Formula	Space group	Theory	Result
triclinic Ni(H₃PO₄)₂(H₂PO₄)₂	#2	r²SCAN+U+rVV10	effective hole mass along a direction 6° from the a axis 6.0 m₀; effective mass of holes at 10° to the b-axis 15 m₀; hole effective mass at 5° from the normal to the ab plane 41 m₀
monoclinic Tl₂TiS₃	#11	r²SCAN+rVV10	effective hole mass along a direction 15° from the a axis 0.19 m₀; hole eff. mass (b direction) 2.0 m₀; hole effective mass at 15° from the normal to the ab plane 2.2 m₀
monoclinic Hg₃PaSe₂Br₆	#12	r²SCAN+rVV10	effective hole mass along a direction 11° from the a axis 3.6 m₀; hole eff. mass (b direction) 3.8 m₀; hole effective mass at 11° from the normal to the ab plane 20 m₀
trigonal PON	#145	DFT-r2SCAN	m* of holes parallel to the (001) plane 4.9 m₀; effective mass of holes in the c direction 1.9 m₀
trigonal CsGeAsCl₆	#149	r²SCAN+rVV10	m* of holes parallel to the (001) plane 25 m₀; effective mass of holes in the c direction 30 m₀
monoclinic TmBiCl₆	#5	r²SCAN+rVV10	effective mass of holes at 13° to the bc-plane normal 2.1 m₀; valence-band hole effective mass at an angle of 13° to c 4.1 m₀; hole eff. mass (b direction) 5.3 m₀
monoclinic LiBa₄Pu₃O₁₂	#12	DFT-r2SCAN	effective hole mass along a direction 5° from the a axis 1.5 m₀; hole effective mass at 5° from the normal to the ab plane 6.2 m₀; hole eff. mass (b direction) 8.3 m₀
monoclinic BaLaMnTe₄	#11	r²SCAN+rVV10	hole eff. mass (b direction) 0.045 m₀; effective mass of holes at 13° to the bc-plane normal 8.9 m₀; valence-band hole effective mass at an angle of 13° to c 50 m₀
rhombohedral Al₂S₃	#167	DFT-r2SCAN	m* of holes parallel to the (001) plane 0.84 m₀; effective mass of holes in the c direction 1.2 m₀
tetragonal Rb₂KMg₂F₇	#139	DFT-r2SCAN	m* of holes parallel to the (001) plane 8.1 m₀
rhombohedral Sr₃Sc(BO₃)₃	#148	DFT-r2SCAN	m* of holes parallel to the (001) plane 9.5 m₀; effective mass of holes in the c direction 6.2 m₀
orthorhombic Na₂PH	#63	DFT-r2SCAN	hole eff. mass (b direction) 1.5 m₀; mh* along a 1.6 m₀; effective mass of holes in the c direction 1.7 m₀
C6H16O4SSn	P-1	r²SCAN+rVV10	effective mass of holes at 18° to the b-axis 3.9 m₀; effective mass of holes at 24° to the bc-plane normal 6.3 m₀; hole effective mass at 17° from the normal to the ab plane 7.3 m₀
triclinic Na₂CuPuCl₈	#2	r²SCAN+rVV10	hole effective mass at 2° from the normal to the ab plane 3.3 m₀; effective mass of holes at 2° to the b-axis 9.9 m₀; effective mass of holes at 2° to the bc-plane normal 29 m₀
tetragonal Rb₄InBr₅	#79	r²SCAN+rVV10	m* of holes parallel to the (001) plane 21 m₀; effective mass of holes in the c direction 0.41 m₀
monoclinic LiLa₂TcO₆	#14	DFT-r2SCAN	hole eff. mass (b direction) 3.9 m₀; effective hole mass along a direction 8° from the a axis 4.3 m₀; hole effective mass at 8° from the normal to the ab plane 25 m₀